Simulation summary

Crystal; Space group; Functional; Electron Frohlich coupling; Electron polaron binding [meV]; Electron polaron mass [m_e]; Mean longitudinal polar phonon [meV]
ErSeI; Pmmn; r2SCAN+rVV10 and r2SCAN; 2.00; 43; 0.90; 21